First-principles data

Nb2Ca4O9 in P21/c, electron trapped by its own lattice distortion / r2SCAN / E_trap: 0.40 eV / energy level below the conduction band minimum: 1.21 eV / energy cost of the lattice distortion: 0.81 eV / migration barrier: 0.06 eV
Fe3Ti2Sc in P4/mmm / PBEsol+SOC / calculated E_gap: 0.00 eV
GaNi3Mg2 in P63/mmc / r2SCAN / unsigned quadrupole coupling constant (QCC) of Ni: 16.2 MHz / highest nuclear quadrupole resonance frequency of nickel: 8.46 MHz / main component Vzz of the EFG tensor at Ga: -9.02 ×10²¹ V/m² / ηQ(Ga): 0.00 / unsigned quadrupole coupling constant (QCC) of Ga: 37.3 MHz / highest nuclear quadrupole resonance frequency of gallium: 18.7 MHz
GaZrSi in Cmcm / r2SCAN / unsigned quadrupole coupling constant (QCC) of Ga: 13.7 MHz / highest nuclear quadrupole resonance frequency of gallium: 6.90 MHz / main component Vzz of the EFG tensor at Si: 4.10 ×10²¹ V/m² / ηQ(Si): 0.68